With DFT-PBE, we obtain for intermetallic CaMg₂Bi₂ (P3̄m1) a volume of the unit cell (5 atoms) of 153.4 Å³ and a volume per atom of 30.68 Å³.
With DFT-PBE, we obtain for GaAlS₃ (gallium aluminum sulfide) (C2/m) a unit cell volume (Z = 4) of 391.1 Å³.
With PET-OMAD-S (machine-learned potential), we obtain for LiAuTe (lithium gold telluride) (Fddd) a cell volume of 1221 Å³, a number of formula units Z of 16 and a volume per atom of 25.44 Å³.
Calculations on body-centered cubic Ti with DFT-PBEsol yield a cell volume of 33.16 Å³ and a number of atoms in the cell of 2.
With HSEsol, we obtain for calcium-ferrite-type CaGa2O4 (Pnma) a volume of the unit cell (28 atoms) of 279.7 Å³ and a volume per atom of 9.990 Å³.
Calculations on intermetallic Fe₄Ni₅ (I4/mmm) with DFT-r2SCAN yield a cell volume V (18 atoms) of 201.2 Å³.
With PET-OMat-S (machine-learned potential), we obtain for In₃Al₂GaN₅Sb (Cm) a conventional cell volume of 398.4 Å³, a number of atoms in the cell of 24 and a volume per atom of 16.60 Å³.
Calculations on CsHgSe (Cmcm) with MACE-MPA-0 (machine-learned potential) (remark: doubtful: it relaxed to a cell whose proportions differ from the given one's by over 8%) yield a cell volume V of 555.1 Å³, a number of atoms in the cell of 12 and a volume per atom of 46.26 Å³.
With DFT-r2SCAN, we obtain for DySbTe (P4/nmm) a cell volume V of 168.4 Å³, a number of formula units Z of 2 and a volume per atom of 28.06 Å³.
Calculations on PdAuGe₂ (palladium gold germanide) (Pmn2₁) with PET-OMAD-S (machine-learned potential) yield a conventional cell volume of 135.7 Å³ and a number of atoms in the cell of 8.
Calculations on MnGe₄S₂Se₃ (R3m) with DFT-r2SCAN (remark: not the ground state) yield a volume of the conventional unit cell (hexagonal axes) of 652.2 Å³, a number of atoms in the cell of 30 and a volume per atom of 21.74 Å³.
Calculations on PaNi3 (P63/mmc) with DFT-r2SCAN yield a unit cell volume of 113.4 Å³ and a number of formula units Z of 2.
With r²SCAN+U, we obtain for Na₄Tl₃FeO₈ (sodium thallium iron oxide) (C2/m) a unit cell volume of 408.3 Å³ and a number of formula units Z of 2.
With PET-MAD-S 1.6 (machine-learned potential), we obtain for YSc₄N₅ (yttrium scandium nitride) (Immm) a conventional cell volume of 239.5 Å³ and a number of atoms in the cell of 20.
Calculations on InGaAlP₃ (indium gallium aluminum phosphide) (P3m1) with PET-MAD-S 1.6+D3(BJ) (machine-learned potential) yield a cell volume of 130.7 Å³ and a number of formula units Z of 1.
With DFT-r2SCAN, we obtain for Zr2N2O (I4/mmm) a volume of the unit cell (10 atoms) of 178.0 Å³ and a volume per atom of 17.80 Å³.